First-principles data

We ran PET-OMat-S (machine-learned potential) on Ti$_{2}$Mo$_{2}$AgCu$_{3}$ (P4mm, no. 99) and found that its volume of the unit cell (8 atoms) is 118.9 Å³ and its volume per atom is 14.86 Å³.
We ran r2SCAN+D4 on LuOF (R-3m, no. 166) and found that its unit cell volume (hexagonal axes, 18 atoms) is 246.2 Å³.